orthorhombic VNbO4 in Cmmm, No. 65 / MACE-MPA-0 (machine-learned potential) / cell volume V: 139.6 Å³ / number of atoms in the cell: 12
B2 CoAl / vdW-DF2 / cell volume V (Z = 1): 24.18 Å³
trigonal MgGe2SnSe5 in P3m1, No. 156 / rev-vdW-DF2 / cell volume V: 213.1 Å³ / number of atoms in the cell: 9 / volume per atom: 23.67 Å³
monoclinic LuAlTa2O8 in P2/m, No. 10 / MACE-MPA-0 (machine-learned potential) / cell volume V: 140.4 Å³ / number of atoms in the cell: 12
hexagonal Hf5CuGe3 in P6_3/mcm, No. 193 / r2SCAN / cell volume V (18 atoms): 323.1 Å³ / volume per atom: 17.95 Å³
monoclinic Nb3Pt3SnGeSi2 in Pm, No. 6 / PET-OMat-S (machine-learned potential) (remark: doubtful: it relaxed to a cell whose proportions differ from the given one's by over 8%) / cell volume V (10 atoms): 174.9 Å³
monoclinic Al4GeO8 in C2/m, No. 12 / PBEsol / cell volume V: 259.2 Å³ / number of atoms in the cell: 26
cubic ordered AlSb0.75P0.25 in P-43m, No. 215 / PBE / cell volume V: 222.0 Å³ / number of atoms in the cell: 8
trigonal CoAgCu in P3m1, No. 156 / EAM (force field) / cell volume V (3 atoms): 41.08 Å³
tetragonal BiOS in I4/mmm, No. 139 / r2SCAN+rVV10 / cell volume V (Z = 4): 223.4 Å³
tetragonal NbAu in P4/nmm, No. 129 / MS-B86bl / cell volume V (4 atoms): 69.46 Å³ / volume per atom: 17.36 Å³
Re13Fe3 in Amm2 / PBEsol / cell volume V: 443.4 Å³ / number of atoms in the cell: 32
tetragonal InGaO2 in I4/mcm, No. 140 / HSE06+D3 / cell volume V: 232.5 Å³ / number of formula units Z: 4 / volume per atom: 14.53 Å³
trigonal Na2TiF6 in P-31m, No. 162 / r2SCAN / cell volume V (Z = 1): 114.6 Å³
trigonal MgCd4Hg3Te8 in P3m1, No. 156 / PET-MAD-S 1.6+D3(BJ) (machine-learned potential) / cell volume V: 552.4 Å³ / number of formula units Z: 1
SnS2 in R-3m / r2SCAN+D3(BJ) / cell volume V (hexagonal axes): 620.1 Å³ / number of formula units Z: 9
orthorhombic SnGeSeTe in Pmm2, No. 25 / PBEsol / cell volume V: 109.3 Å³ / number of formula units Z: 1
triclinic CuSc2O4 in P-1, No. 2 / r2SCAN / cell volume V (7 atoms): 83.44 Å³
rhombohedral KIrO2 in R-3m, No. 166 / r2SCAN / cell volume V (hexagonal axes): 154.4 Å³ / number of formula units Z: 3
hexagonal Zr6NiTe2 in P-62m, No. 189 / SevenNet-0 (machine-learned potential) / cell volume V (Z = 1): 192.3 Å³ / volume per atom: 21.36 Å³
AgSbF6 in R-3 / r2SCAN (remark: doubtful: it relaxed to a cell whose proportions differ from the given one's by over 8%) / cell volume V (hexagonal axes): 379.2 Å³ / number of formula units Z: 3
tetragonal CoNi7Si2 in I4/mmm, No. 139 / MACE-MPA-0 (machine-learned potential) (remark: not the ground state) / cell volume V (20 atoms): 238.2 Å³
rock-salt MgSe / PBE / cell volume V: 167.1 Å³ / number of atoms in the cell: 8 / volume per atom: 20.89 Å³
monoclinic Rb2InSbTe4 in P2/m, No. 10 / PET-MAD-S 1.6 (machine-learned potential) / cell volume V: 294.2 Å³ / number of atoms in the cell: 8